ordered Rb₀.₅Li₀.₅FeI₄ (P3̄)
functional: r²SCAN+U+rVV10
unsigned on-site spin magnetic moment (Fe, w/ SOC): 3.80 μB